Calculated properties

NiAlIO₆ (space group #102) by r2SCAN meta-GGA => total magnetic moment 0.00 μB per formula unit
RbNi(SO₃)₂ (space group #148) by r2SCAN+U => total magnetic moment 1.0 μB per formula unit